δ-hafnium(III) nitride
functional: r2SCAN+rVV10
unit cell volume (8 atoms): 91.40 Å³
volume per atom: 11.43 Å³

Zn₃STe₂ [#21]
functional: DFT (PBE)
volume of the unit cell (Z = 4): 642.8 Å³
volume per atom: 26.78 Å³

HfS₂ (hafnium(IV) sulfide) [#205]
functional: vdW-DF-C09
unit cell volume: 241.7 Å³
number of atoms in the cell: 12

SnSiS₄ [#5]
functional: DFT (PBEsol)
unit cell volume: 640.9 Å³
number of formula units Z: 4

Mg4GeSe5 [I4/m]
functional: HSE06 hybrid DFT
unit cell volume (Z = 2): 417.8 Å³

Pt₃PdSe₈ [#166]
functional: r2SCAN+D3(BJ)
unit cell volume (hexagonal axes): 805.4 Å³
number of formula units Z: 3

K2MnTe2 [Ibam]
functional: r2SCAN+rVV10
volume of the conventional unit cell (Z = 4): 709.0 Å³

TaAsP [C2/m]
functional: PET-OMat-S (machine-learned potential)
conventional cell volume: 208.8 Å³
number of atoms in the cell: 12

Ru₆PdP₄ [#187]
functional: r2SCAN meta-GGA
unit cell volume (11 atoms): 147.8 Å³

Mn₂W₂O₉ [#59]
functional: r2SCAN meta-GGA
volume of the conventional unit cell: 360.9 Å³
number of atoms in the cell: 26
volume per atom: 13.88 Å³

Si₃C₂Ge [#31]
functional: r2SCAN meta-GGA
cell volume: 153.9 Å³
number of formula units Z: 2

MgCdZn5Te7 [R3m]
functional: r2SCAN+D3(BJ)
volume of the unit cell (hexagonal axes): 1245 Å³
number of atoms in the cell: 42
volume per atom: 29.64 Å³

h-triiron tetraoxide [#63]
functional: r2SCAN+U
volume of the unit cell: 276.4 Å³
number of formula units Z: 4

Bi₂NiUO₈ [#65]
functional: r2SCAN+U
unit cell volume (Z = 2): 336.5 Å³
volume per atom: 14.02 Å³

ZrTaC₂ [#123]
functional: PW91
unit cell volume: 48.09 Å³
number of formula units Z: 1

La4PtCu3 [Pmm2]
functional: HISS+SOC
volume of the unit cell (8 atoms): 207.8 Å³

Au3Ag5 [I-4m2]
functional: EAM (force field)
cell volume: 268.6 Å³
number of formula units Z: 2
volume per atom: 16.79 Å³

hexagonal P4O10 [R3c]
functional: revTPSS
conventional cell volume (hexagonal axes): 1635 Å³
number of formula units Z: 6

Rb2TeBr3Cl3 [Cm]
functional: SevenNet-l3i5 (machine-learned potential)
cell volume: 647.3 Å³
number of formula units Z: 2

NiPdF₆ [#148]
functional: r2SCAN+U
unit cell volume (hexagonal axes): 281.3 Å³
number of atoms in the cell: 24

Pd2PbGe [Pmn21]
functional: r2SCAN meta-GGA
volume of the conventional unit cell (8 atoms): 149.9 Å³

Cs2I3Br [Cm]
functional: PET-OMAD-S (machine-learned potential)
unit-cell volume: 621.6 Å³
number of formula units Z: 2

CsBiP₂S₆ [#7]
functional: r2SCAN+rVV10
volume of the unit cell (20 atoms): 535.4 Å³

LiMg₃VO₅ [#8]
functional: r2SCAN+U
volume of the unit cell: 183.2 Å³
number of formula units Z: 2

α-ditantalum carbide
functional: B3LYP
unit cell volume (Z = 1): 42.27 Å³
volume per atom: 14.09 Å³

FeGeO3 [Cc]
functional: r2SCAN+U
cell volume V: 196.0 Å³
number of formula units Z: 4

Ca₂HfS₄ [#139]
functional: DFT-LDA
unit cell volume (14 atoms): 323.8 Å³
volume per atom: 23.13 Å³

FeSn₃Te [#221]
functional: r2SCAN+rVV10
conventional cell volume (Z = 1): 121.4 Å³

LuCaPO [#166]
functional: DFT (PBEsol)
unit-cell volume (hexagonal axes): 462.7 Å³
number of atoms in the cell: 24
volume per atom: 19.28 Å³

Heusler Ru₂HfSn [#225]
functional: rVV10
unit cell volume: 273.4 Å³
number of atoms in the cell: 16
volume per atom: 17.09 Å³

Zn6S3Se2Te [R3m]
functional: MACE-MPA-0 (machine-learned potential)
conventional cell volume (hexagonal axes): 821.9 Å³
number of atoms in the cell: 36

In₃SbS₄ [#121]
functional: MACE-MPA-0 (machine-learned potential)
remark: doubtful: it relaxed to a cell whose proportions differ from the given one's by over 8%
unit cell volume: 516.8 Å³
number of formula units Z: 2